Calculated properties

MgB$_{2}$F$_{8}$ in C2/m, No. 12
functional: r2SCAN+D3(BJ)
volume of the conventional unit cell: 249.2 Å³
number of formula units Z: 2
volume per atom: 11.33 Å³

Tl2CdSnS4 in I-42m
functional: r2SCAN+rVV10
conventional cell volume: 406.1 Å³
number of atoms in the cell: 16
volume per atom: 25.38 Å³

Rb2YbBr4 in I4/mmm
functional: r2SCAN+rVV10
cell volume: 532.4 Å³
number of atoms in the cell: 14
volume per atom: 38.03 Å³

Li$_{4}$CrNbO$_{6}$ in C2, No. 5
functional: r2SCAN+U
cell volume V: 217.2 Å³
number of atoms in the cell: 24
volume per atom: 9.050 Å³